In3GaTe2Se2 in Pm / PET-OMat-S+D3(BJ) (machine-learned potential) / unit cell volume: 247.9 Å³ / number of formula units Z: 1
In5GaAsSb5 in Cm / PBE / cell volume: 821.5 Å³ / number of atoms in the cell: 24
YIr3B2 in P6/mmm / r²SCAN / unit cell volume (Z = 1): 80.16 Å³
tetragonal Bi2Pd / PBEsol / conventional cell volume: 144.6 Å³ / number of formula units Z: 2